compound; symmetry; case; theory; remark; result
CsScGeS4; P21/m; -; r2SCAN+rVV10; -; "hole effective mass along b 0.46 m₀; m* of holes at 2° from the a-axis 23 m₀"
Rb2Te3; Pnma; point defect O_Te, 4c position, (x, y, z) = (0.24, 0.25, 0.78), growth chemical potentials minimizing the defect's E_form; r2SCAN+rVV10 with HSE06 band edges; further charges may be stable; formation energy for EF in the middle of the band gap 1.23 eV
Li2TlMnCl8; P-1; -; r2SCAN+U shifted to the HSE06 gap; -; "computed energy difference ΔE (absorption onset minus band gap) 0.21 eV; optical absorption coefficient for vertical transitions at a wavelength of 589 nm 0.00 per μm; η_max of an ideal 0.5 μm thick solar cell (direct transitions only) 17.4 %"
SiGe(110) with a ZrH overlayer; -; -; DFT (r2SCAN); -; interface energy 0.20 J m⁻²
corundum-type Mg4Ta2O9; P-3c1; W on Ta's site; hybrid DFT (HSE06); further charges may be stable; "zero-phonon line for hole capture in charge state 0 4.10 eV; relaxation energy E_rel (hole capture, initial charge 0) 1.23 eV; average phonon energy for hole capture in charge state 0 84 meV; lower limit on the Huang–Rhys factor for hole capture by a center of charge 0 14.6; classical activation energy for non-radiative capture of a hole by the defect with charge 0 1.68 eV; peak emission energy Eem for hole capture at charge 0 (if radiative) 2.87 eV"
rhombohedral Ti5Al2C3(0001)/orthorhombic ScAlN2(010) [wurtzite (10-10)] interface; -; -; r2SCAN+rVV10; -; "shortest interatomic distance across the interface 2.15 Å; dipole-induced potential shift at the interface 3.01 eV"
IrNa4O8Pd3; C2/m; -; hybrid DFT (HSE06); -; magnitude of the largest Ir magnetic moment within atomic spheres 0.51 μB
CaH3SBr3; Cm; -; hybrid DFT (HSE06); -; "computed lowest direct bandgap 5.62 eV; computed Eg (with SOC) 5.44 eV; computed direct band gap with SOC 5.52 eV"
calcium magnesium orthosilicate olivine; -; -; DFT (r2SCAN); -; computed VBM–CBM gap 5.46 eV
Cl6MnSc; C2; -; r2SCAN+U+rVV10; -; "modulus of the scandium nuclear quadrupole coupling e²Qq/h 6.54 MHz; Sc NQR frequency ν_NQR (highest line) 1.35 MHz"
L12 MnZn3; -; -; DFT (r2SCAN); without LO-TO splitting; highest Γ-point phonon frequency 237 cm-1
HgO7P2Pd; C2/c; holes; HSE06 with spin–orbit coupling; The holes are so heavy that they may hop rather than move in bands, which the calculation assumes; "Seebeck coefficient (1e+18 cm⁻³ doping, 900 K) 821 μV K⁻¹; Seebeck coefficient (1e+19 cm⁻³ doping, 900 K) 622 μV K⁻¹; Seebeck coefficient (1e+20 cm⁻³ doping, 900 K) 424 μV K⁻¹; Seebeck coefficient (1e+21 cm⁻³ doping, 900 K) 224 μV K⁻¹"
HfN2VZr; Cm; -; DFT (PBEsol); -; heat of formation -1.51 eV atom⁻¹
Mg2In2SeS4; P-3m1; at 600 K; r2SCAN+rVV10; -; "median free path ℓ of the phonons that carry heat 18 nm; median group velocity vg of the heat carriers 2.2 km/s; median lifetime of the phonons responsible for heat conduction 8.2 ps"
MoO4W; Cmmm; -; r2SCAN+U; -; magnetic moment 0.67 Bohr magnetons per atom
CdCl12Cs4Sb2; R-3m; -; r2SCAN+rVV10; -; "average QTAIM charge of Cs 0.89 e; average QTAIM charge of Cd 1.21 e; average QTAIM charge of Sb 1.69 e; average QTAIM charge of Cl -0.68 e"
AsCa2P; P-6m2; -; r2SCAN+rVV10; -; "electron DOS effective mass 0.54 m₀; electron effective density of states (Nc) at 300 K 1e+19 per cm³; gap to the next-higher conduction band 1.12 eV; hole eff. mass 0.55 m₀; DOS effective mass m*_DOS (holes) 0.86 m₀; effective DOS Nv (T = 300 K) 2e+19 per cm³"
B3Ca5N6; Im-3m; -; DFT (r2SCAN); -; "Vzz at the B nucleus -3.68 ×10²¹ V/m²; asymmetry parameter η of the B EFG tensor 0.00; modulus of the boron nuclear quadrupole coupling e²Qq/h 3.61 MHz; B NQR frequency ν_NQR (highest line) 1.80 MHz; Vzz at the N nucleus -1.90 ×10²¹ V/m²; asymmetry parameter η of the N EFG tensor 0.00"
LaPdAu; Cmcm; -; DFT (r2SCAN); -; "interband ε2 at 3 eV 11; interband ε2 at 5 eV 9.2"
GaInNSb; Pm; -; DFT (PBEsol); -; V/N 20.3 Å^3/atom
trigonal Ta2C(01-11)/antifluorite K2Te(111); -; -; r2SCAN+rVV10 with HSE06 band edges; this method failed a lab check: a barrier's change between two metals on one substrate; "n-type barrier height 0.28 eV; p-type barrier height 2.51 eV"
orthorhombic BiInO3(010)/orthorhombic CaB2O4(001) junction; -; -; r2SCAN+rVV10 with HSE06 band edges; -; valence-band offset (BiInO3 minus CaB2O4) 1.21 eV
CsCdPbAs2; C2/m; -; r2SCAN+rVV10; -; "Vzz at the Cs nucleus 2.12 ×10²¹ V/m²; asymmetry parameter η of the Cs EFG tensor 0.90; modulus of the cesium nuclear quadrupole coupling e²Qq/h 0.176 MHz; Cs NQR frequency ν_NQR (highest line) 0.034 MHz; Vzz at the Cd nucleus -12.2 ×10²¹ V/m²; asymmetry parameter η of the Cd EFG tensor 0.93"
SrCaSi4; P-3m1; Sc substituting for Ca, 1 in 4; WC; -; DOS within ~0.4 eV of EF 0.260 states/eV per atom
Cu2MgSiTe4; I-42m; -; DFT (LDA); doubtful; electron band mass 0.28 m₀
BiIn2S2Sb; Cm; -; DFT (LDA); -; electron band mass 0.13 m₀
AgNiTi4; P4/mmm; -; DFT (PBEsol); -; "DOS within ~0.2 eV of EF 0.689 states/eV per atom; modulus of rigidity (Hill average) 57.91 GPa; polycrystalline Young's modulus (Hill) 152.4 GPa; stiffness matrix element C11 226.8 GPa; stiffness matrix element C12 73.04 GPa; stiffness matrix element C13 119.8 GPa"
Al3Fe2LiRu6 (121) surface; Immm; -; DFT (r2SCAN); -; surface energy per unit area 2.49 J m⁻²
hexagonal Rb3Sb; P63/mmc; holes; r2SCAN with spin–orbit coupling; The undoped crystal's own electrons and holes change the coefficient by 10 μV/K or more up to 10¹⁹ per cm³ at 600 K and up to 10²⁰ at 900 K, and the second set's often at heavier doping and lower temperature too. Those values, of which some even have their sign reversed, hang on the gap, and on giving electrons and holes the same relaxation time. r2SCAN usually makes a gap too narrow. HSE06 gives these bands a gap of 0.59 eV; "maximum PF/τ at 300 K 17 ×10¹⁰ W/(m K² s); maximum PF/τ at 600 K 16 ×10¹⁰ W/(m K² s); maximum PF/τ at 900 K 13 ×10¹⁰ W/(m K² s)"
Al2Cr2FeMn; P4mm; -; DFT (r2SCAN); -; computed VBM–CBM gap 0.00 eV
Sr2MgAs2; Cmc21; -; r2SCAN+rVV10; -; heat of formation -1.28 eV atom⁻¹
C8H24F6N7NiP; P-1; -; r2SCAN+rVV10 shifted to the HSE06 gap; -; "n at 589 nm along the indicatrix axis 9° from the crystallographic c axis 1.52; refractive index at 589 nm in a direction 19° from the b axis 1.54; refractive index n for 589 nm light polarised nearly normal to the b–c plane 1.70"